Computed values

[DFT (r2SCAN)] BaLa₅Ga₃ in P4, #75: formation energy from the elements = -0.47 eV per atom
[OFR2] BaSrAu₂Si₂ in P6̄m2, #187 (remark: doubtful: it includes the strain energy of another functional's geometry): formation energy from the elements = -0.66 eV per atom
[r²SCAN+rVV10] Y4SiAsTe2 in P2/m: formation energy from the elements = -1.57 eV per atom
[hybrid DFT (HSE06)] HgSi2O4 in P3m1: formation energy from the elements = -2.47 eV per atom
[DFT (r2SCAN)] MnNb₁₅O₁₁ in P4/mmm, #123: formation energy from the elements = -1.74 eV per atom
[DFT-PBEsol] Zr₂AgIn in Cmmm, #65: formation energy from the elements = -0.24 eV per atom
[DFT (r2SCAN)] Ta₃AlC₂ in P6₃/mmc, #194: formation energy from the elements = -0.65 eV per atom
[DFT (r2SCAN)] CuRh2Te4 in C2/m: formation energy from the elements = -0.35 eV per atom
[DFT (r2SCAN)] TiB3O6 in Pnma: formation energy from the elements = -2.68 eV per atom
[hybrid DFT (HSE06)] CuAu₂AsS₄ in I4̄2m, #121: formation energy from the elements = -0.02 eV per atom
[r²SCAN+D3(BJ)] InGaAlN₃ in P3m1, #156 (remark: doubtful: it includes the strain energy of another functional's geometry): formation energy from the elements = -0.71 eV per atom
[DFT (r2SCAN)] Mn₂Ru in P6₃/mmc, #194: formation energy from the elements = 0.08 eV per atom
[hybrid DFT (HSE06)] TiFeCoGa in F4̄3m, #216: formation energy from the elements = -0.22 eV per atom
[DFT (r2SCAN)] Sr₂Au₃Al₆ in P6̄2m, #189: formation energy from the elements = -0.56 eV per atom
[DFT (r2SCAN)] Zr5N6 in C2/m: formation energy from the elements = -1.84 eV per atom
[SCAN+rVV10] HoTiGe in P4/nmm, #129 (remark: doubtful: it includes the strain energy of another functional's geometry): formation energy from the elements = -0.87 eV per atom
[DFT (r2SCAN)] YbPd₂SiP in I4mm, #107: formation energy from the elements = -0.98 eV per atom
[MACE-MPA-0 (machine-learned potential)] CaMg₂Au₂ in I4/mmm, #139: formation energy from the elements = -0.62 eV per atom
[hybrid DFT (HSE06)] CoPdGe2 in P21/c, 2 + 2 superlattice (remark: doubtful: it includes the strain energy of another functional's geometry): formation energy from the elements = -0.27 eV per atom
[DFT (r2SCAN)] BaScO₃ in Pm3̄m, #221: formation energy from the elements = -3.05 eV per atom
[r²SCANh] klockmannite CuSe in P63/mmc: formation energy from the elements = -0.21 eV per atom [experimental value: formation enthalpy -39.5 kJ/mol, or -0.205 eV/atom (α, 298.15 K, direct synthesis calorimetry)]
[DFT (r2SCAN)] Sr₂Hf₇O₁₆ in R3̄, #148: formation energy from the elements = -3.74 eV per atom
[r²SCAN+rVV10] Tl₂ZrBr₄Cl₂ in C2/m, #12: formation energy from the elements = -1.52 eV per atom
[r²SCAN+rVV10] Tl2AgPbBr6 in P21/c: formation energy from the elements = -0.79 eV per atom
[DFT (r2SCAN)] 1:2 ordered perovskite Ba₃MgNb₂O₉: formation energy from the elements = -3.21 eV per atom
[DFT (r2SCAN)] Na₃EuTi₂Nb₂O₁₂ in P1, #1: formation energy from the elements = -2.94 eV per atom
[DFT (r2SCAN)] VMo₂Si₂C₅ in P3m1, #156: formation energy from the elements = 0.14 eV per atom
[optPBE-vdW] TaRh₂Al in I4/mmm, #139 (remark: doubtful: it includes the strain energy of another functional's geometry): formation energy from the elements = -0.73 eV per atom
[DFT (LDA)] USn3 in Pm-3m (remark: not the ground state; doubtful: it includes the strain energy of another functional's geometry): formation energy from the elements = -0.12 eV per atom [experimental value: formation enthalpy -96.6 kJ/mol, or -0.25 eV/atom (298 K)]
[DFT (r2SCAN)] La₁₀Si₁₇ in Imm2, #44: formation energy from the elements = -0.75 eV per atom
[vdW-DF3-opt2] vacancy-ordered double perovskite Cs₂SnBr₆: formation energy from the elements = -1.29 eV per atom
[SevenNet-0 (machine-learned potential)] Sn₃Sb in I4̄2d, #122: formation energy from the elements = 0.02 eV per atom